Simulation summary

At the r²SCAN level, Co2Pd2Pt3 in No. 12 shows a minimum Co–Co interatomic distance of 2.61 Å, a Co–Pt nearest-neighbor distance of 2.62 Å and a minimum Pd–Pd interatomic distance of 2.69 Å. According to r2SCAN with HSE06 band edges, Cu vacancy in LiCuCO3 in P21/c (remark: further charges may be stable) has a number of unpaired electrons (q = 0) of 1 and a number of unpaired electrons (q = -1) of 0.00. At the r²SCAN level, Li2BaP4 in No. 70 shows an E_f of -0.79 eV/atom. According to r²SCAN, Sc4Rh2PtGa in No. 166 has a spectral extent of optical hyperbolicity of 0.00 eV and an average interband dielectric loss factor ε″ over the 800–2500 nm band of 33. At the r2SCAN+rVV10 level, Ac4AlTe3 in Pm-3m shows a DOS at E_F of 0.28 per eV per atom. At the r²SCAN level, ZrFeSn in P-62m shows a DOS(E_F) (with SOC) of 0.45 per eV per atom. At the HSE level, PtRhO4 in No. 109 shows a calculated energy gap for one spin direction of 1.20 eV. At the GGA-PBEsol level, Al2GeS in No. 122 shows a min. optical phonon freq. at Γ (imag. as negative) of 86.25 cm⁻¹, a lowest photon energy hν with α ≥ 10 μm⁻¹ of 1.976 eV, an optical reflectance for 589 nm light of 40.66 %, a real refractive index (589 nm) of 4.420, a 589 nm extinction coefficient of 0.648 and a real refractive index (193 nm) of 1.479.